## BiLa3O3 (C2/m)
DFT (r2SCAN) results
electron Frohlich coupling: 1.55
electron polaron binding: 60 meV
electron polaron mass: 1.3 m_e
hole Frohlich coupling: 1.41
hole polaron binding: 56 meV
hole polaron mass: 0.58 m_e

## AgHoSe2 (P2_12_12_1)
DFT (r2SCAN) results
electron Frohlich coupling: 1.63
electron polaron binding: 39 meV
electron polaron mass: 1.3 m_e
hole Frohlich coupling: 1.31
hole polaron binding: 31 meV
hole polaron mass: 0.73 m_e

## BaZnGaF7 (P21/c)
DFT (r2SCAN) results
electron Frohlich coupling: 4.28
electron polaron binding: 186 meV
electron polaron mass: 1.5 m_e
hole Frohlich coupling: 29.4
mean longitudinal polar phonon: 41 meV

## ZrGeO4 (I41/amd)
DFT (r2SCAN) results
electron Frohlich coupling: 2.01
electron polaron binding: 154 meV
electron polaron mass: 1.0 m_e
hole Frohlich coupling: 4.17
hole polaron binding: 330 meV
mean longitudinal polar phonon: 75 meV

## OSeZn2 (I-42d)
DFT (r2SCAN) results
electron Frohlich coupling: 0.474
electron polaron binding: 23 meV
electron polaron mass: 0.15 m_e
mean longitudinal polar phonon: 47 meV

## Cl3Zr (C2/m)
r2SCAN+rVV10 and r2SCAN results
electron Frohlich coupling: 2.67
electron polaron binding: 90 meV
electron polaron mass: 7.2 m_e
hole Frohlich coupling: 2.85
hole polaron binding: 97 meV
hole polaron mass: 5.7 m_e

## NaPrTe2 (Fd-3m)
r2SCAN+rVV10 and r2SCAN results
electron Frohlich coupling: 1.27
electron polaron binding: 27 meV
electron polaron mass: 0.49 m_e
hole Frohlich coupling: 1.71
hole polaron binding: 37 meV
hole polaron mass: 1.1 m_e

## Cu2GeMgTe4 (I-42m)
r2SCAN+rVV10 and r2SCAN results
electron Frohlich coupling: 0.105
electron polaron binding: 3.0 meV
electron polaron mass: 0.30 m_e
hole Frohlich coupling: 0.134
hole polaron binding: 3.8 meV
mean longitudinal polar phonon: 29 meV